Task: estimate the r2SCAN, quasi-harmonic to first order, at constant pressure, with the electrons' part, if any result for spinel magnesium gallate (MgGa2O4) [Fd-3m, cubic].
Answer: heat capacity at constant pressure at 300 K by r2SCAN 130.2 J/(mol K)

Q: What does r2SCAN+rVV10 give for KHg2O2I [P6_222, hexagonal]?
A: The isochoric heat capacity (50 K) is 68.4 J/(mol K), the isochoric heat capacity (100 K) is 96.6 J/(mol K), the isochoric heat capacity (200 K) is 120.0 J/(mol K), the isochoric heat capacity (298 K) is 132.0 J/(mol K), the isochoric heat capacity (600 K) is 144.6 J/(mol K) and the isochoric heat capacity (1000 K) is 147.6 J/(mol K).

Q: What does r²SCAN give for CsPdAlF6 [Pnma, orthorhombic]?
A: The vibrational entropy (50 K) is 35.1 J/(mol K), the vibrational entropy (100 K) is 86.4 J/(mol K), the vibrational entropy (200 K) is 175.5 J/(mol K), the vibrational entropy (298 K) is 244.8 J/(mol K), the vibrational entropy (600 K) is 386.1 J/(mol K) and the vibrational entropy (1000 K) is 496.8 J/(mol K).

Task: estimate the r²SCAN result for YPd3Ga4 [P4/mmm, tetragonal].
Answer: energy above hull 125 meV/atom, cohesive energy 4.11 eV/atom, states at Fermi level 0.46 per eV per atom, unenhanced Sommerfeld coefficient 8.72 mJ/(mol K²) and density 7.87 g/cm³

Q: What does r²SCAN give for Rh2ZnIn2 [P4/mbm]?
A: The energy above hull is 40 meV/atom, the cohesive energy is 3.87 eV/atom, the states at Fermi level is 0.42 per eV per atom, the unenhanced Sommerfeld coefficient is 5.00 mJ/(mol K²) and the density is 9.67 g/cm³.

Q: What does r²SCAN give for ordered PtIn0.5Al0.5 [Pmmm, orthorhombic]?
A: The energy above hull is 101 meV/atom, the cohesive energy is 5.10 eV/atom, the states at Fermi level is 0.26 per eV per atom, the unenhanced Sommerfeld coefficient is 1.20 mJ/(mol K²), the density is 13.72 g/cm³ and the formation energy with spin-orbit coupling is -0.731 eV/atom.

Q: What does r²SCAN give for PtAg2Zn5 [I4/mmm]?
A: The energy above hull is 31 meV/atom, the cohesive energy is 2.56 eV/atom, the states at Fermi level is 0.25 per eV per atom, the unenhanced Sommerfeld coefficient is 4.72 mJ/(mol K²), the density is 10.38 g/cm³ and the formation energy with spin-orbit coupling is -0.207 eV/atom.

Task: estimate the r²SCAN result for Y5GaS5 [C2/m, monoclinic].
Answer: energy above hull 66 meV/atom, cohesive energy 5.53 eV/atom, states at Fermi level 0.13 per eV per atom, unenhanced Sommerfeld coefficient 3.3 mJ/(mol K²) and density 4.21 g/cm³